Compound, Symmetry, Case, Theory, Remark, Result
intermetallic Ag₅Cu₃, P4/mmm, under uniaxial strain of -1.5% in the [110] direction, r²SCAN, -, min. optical phonon freq. at Γ (imag. as negative) 47.20 cm^-1
BaMg₂BiSb (barium magnesium bismuth antimonide), P3m1, -, r2SCAN shifted to the HSE06 gap + SOC, -, computed optical absorption onset relative to Eg 0.52 eV; energy at which direct absorption first reaches 10 per micrometre 1.77 eV; direct absorption coefficient at 589 nm 18 per μm; theoretical maximum power conversion efficiency of a 0.5 μm thick solar cell from direct absorption 17.0 %
intermetallic Nb₆NiIr, Pm3̄, 193Ir Mössbauer parameters, r²SCAN, -, Ir Mössbauer shift δ (w.r.t. Ir metal) 1.85 mm/s; Mössbauer quadrupole splitting of iridium 0.00 mm/s
K₂CdSe₂O₆, R3̄m, -, r²SCAN, -, εs 8.6
La₂SnAs₄ (lanthanum tin arsenide), P4̄m2, -, r2SCAN+rVV10, -, main component Vzz of the EFG tensor at La 4.76 ×10²¹ V/m²; quadrupole asymmetry parameter for lanthanum 0.02; absolute value of the nuclear quadrupole coupling constant of lanthanum 23.7 MHz; highest-frequency La NQR line 5.09 MHz; main component Vzz of the EFG tensor at Sn -3.52 ×10²¹ V/m²; quadrupole asymmetry parameter for tin 0.00
intermetallic CaZnGa₃, I4̄m2, -, HSE06, -, min. optical phonon freq. at Γ (imag. as negative) 67.60 cm^-1
Ti₂TaO₆ (titanium tantalum oxide), C2/m, -, r2SCAN+U, -, shear modulus G 137 GPa; Young's modulus 347 GPa; Poisson's ratio σ 0.27; crystal density 6.42 g/cm^3; bulk modulus B 245 GPa; universal anisotropy 0.36
CaMg2Au3, P4/mmm, -, r²SCAN, "metallic, and in good metals electrons carry most of the heat", Pugh's ductility index (B/G) 2.44; compressional wave velocity 3.51 km s⁻¹; transverse speed of sound 1.81 km s⁻¹; average acoustic velocity 2.02 km s⁻¹; Debye temperature 224 K; minimum lattice thermal conductivity 0.55 W/mK